r²SCAN+rVV10 predicts that GeTe2 [I-42d, #122] has a magnetic moment of 0.0 μB/atom.
r2SCAN meta-GGA gives HfCoIn5 [P4/mmm, #123] a magnetic moment of 0.0 μB/atom.
r²SCAN+rVV10 gives CrNbRuSe6 [Pc, #7] (remark: the magnetic order is undecided) a magnetic moment of 0.0 μB/atom.
r2SCAN meta-GGA predicts that MnCo2Ga4 [P4/mmm, #123] (remark: the magnetic order is undecided) has a magnetic moment of 0.0 μB/atom.
r2SCAN meta-GGA predicts that Ga3C [P6/mmm] has a magnetic moment of 0.0 μB/atom.
r2SCAN meta-GGA predicts that Lu2SiI2 [R-3m, #166] has a magnetic moment of 0.0 μB/atom.
DFT (PBEsol) predicts that the (001) surface of Nb4CrN5 [I4/m, #87] (8.6 Å thin film) has a magnetic moment of 0.3 μB/atom.
r2SCAN meta-GGA predicts that LuCuO2 [R-3m, #166] has a magnetic moment of 0.0 μB/atom.
r2SCAN meta-GGA gives Y3V4O12 [P2_1, #4] (remark: the magnetic order is undecided) a magnetic moment of 0.2 μB/atom.
r²SCAN+rVV10 predicts that VNiSb [F-43m, #216] (P = 2.5 GPa) has a magnetic moment of 0.7 μB/atom.
r2SCAN meta-GGA predicts that Fe31Si [Fm-3m] has a magnetic moment of 2.5 μB/atom.
r2SCAN meta-GGA gives CrGe2 [I4/mmm, #139] a magnetic moment of 0.0 μB/atom.
r²SCAN+rVV10 predicts that KGe2N3 [Cmc2_1, #36] has a magnetic moment of 0.0 μB/atom.
r2SCAN meta-GGA gives Mg4NiBi [C2/c, #15] a magnetic moment of 0.0 μB/atom.
r²SCAN+U gives AgCuRhTiO4 [Pm, #6] (remark: the magnetic order is undecided) a magnetic moment of 0.0 μB/atom.
r²SCAN+U predicts that Cu3NiSi4O12 [P2/m] (remark: the magnetic order is undecided) has a magnetic moment of 0.1 μB/atom.
r2SCAN meta-GGA gives ThPaO4 [Fd-3m, #227] a magnetic moment of 0.2 μB/atom.
BEEF-vdW gives the (11-20) surface of Mn4ZnGaC2 [P-6m2] (5.7 Å film) a magnetic moment of 1.0 μB/atom.
r²SCAN+U gives RbCoF3 [Pm-3m, #221] a magnetic moment of 0.0 μB/atom.
As measured, Co (Fm-3m) has a saturation moment per atom of 1.7 μB (close-packed cubic). HSEsol predicts that Co [Fm-3m] has a magnetic moment of 1.8 μB/atom.
DFT (PBEsol) gives Co7Ni2Cu [P3m1] (-3.6% uniaxial strain along [0001]) a magnetic moment of 1.2 μB/atom.
r2SCAN meta-GGA predicts that Nd4Sb2O [I4/mmm, #139] (remark: 4f moments left out) has a magnetic moment of 0.0 μB/atom.
r2SCAN meta-GGA predicts that Co2PdFe4 [I4mm] (-1.6% biaxial strain in the (110) plane) has a magnetic moment of 2.2 μB/atom.
DFT (PBEsol) predicts that MgY5Mn3Ni3 [Imm2, #44] (same cell size and shape as MgSc5Mn3Ni3) has a magnetic moment of 0.5 μB/atom.